DFT results

Q: What does r²SCAN+U give for K2MnO3 (potassium manganese oxide) (Imma)?
A: The conventional cell volume (Z = 4) is 379.0 Å³.

Q: What does EAM (force field) give for TiMo (Cmmm) (remark: doubtful: it relaxed to a cell whose proportions differ from the given one's by over 8%)?
A: The unit-cell volume is 66.07 Å³, the number of formula units Z is 2 and the volume per atom is 16.52 Å³.

Q: What does r²SCAN+U give for CsFeF4 (cesium iron fluoride) (P4/mbm)?
A: The unit-cell volume is 199.6 Å³ and the number of formula units Z is 2.

Q: What does r²SCAN give for Ni3Ag6InSb (Cm)?
A: The unit cell volume is 355.7 Å³ and the number of atoms in the cell is 22.